O$_3$Sr$_2$Zn in P$\bar{3}$m1, #164 by r²SCAN => unit-cell volume (Z = 1) 86.39 Å³, volume per atom 14.40 Å³
Cd$_2$H$_2$Mg$_2$O$_5$ in P$\bar{3}$m1, #164 by r²SCAN+rVV10 => unit-cell volume (Z = 1) 109.4 Å³, volume per atom 9.950 Å³
FeRe$_2$SiV$_2$ in Cmmm, #65 by r²SCAN => unit-cell volume (12 atoms) 155.2 Å³, volume per atom 12.93 Å³
HfO$_6$TiW in P1, #1 by PET-OMat-S (machine-learned potential) => unit-cell volume 186.3 Å³, number of formula units Z 1, volume per atom 20.70 Å³
NiV$_2$ in Fmmm, #69 by HISS => unit-cell volume 142.1 Å³, number of formula units Z 4
AlGa$_2$In$_2$N$_5$ in C222, #21 by PBE => unit-cell volume 524.5 Å³, number of formula units Z 4
ScYO3 in P63/mmc by PBE => unit-cell volume (Z = 2) 142.8 Å³, volume per atom 14.28 Å³
Ag$_5$CuSn$_2$ in Pmm2, #25 by MACE-MPA-0 (machine-learned potential) => unit-cell volume 149.1 Å³, number of atoms in the cell 8
OPtSn in R32, #155 by r²SCAN+rVV10 => unit-cell volume (hexagonal axes) 483.6 Å³, number of atoms in the cell 27, volume per atom 17.91 Å³
Au$_2$LiSn in Fm$\bar{3}$m, #225 by HISS+SOC => unit-cell volume (Z = 4) 284.0 Å³
Ba$_3$InNdS$_6$ in R$\bar{3}$c, #167 by r²SCAN+rVV10 => unit-cell volume (hexagonal axes) 1785 Å³, number of atoms in the cell 66, volume per atom 27.05 Å³
HgSi2O5 in C2 by r²SCANh => unit-cell volume (16 atoms) 267.2 Å³
ordered W$_{0.5}$Mo$_{0.5}$S$_2$ in Cm, #8 by PBE+D3(BJ) => unit-cell volume 207.2 Å³, number of atoms in the cell 12
Ag$_2$S$_3$Si in Cmc2$_1$, #36 by PET-OMAD-S (machine-learned potential) => unit-cell volume (Z = 4) 493.1 Å³
Al$_7$Cu in Cmmm, #65 by PBE => unit-cell volume (16 atoms) 253.3 Å³
C$_{20}$H$_{28}$F$_2$O$_4$ in P2$_1$/c, #14 by r²SCAN+D3(BJ) => unit-cell volume (108 atoms) 900.9 Å³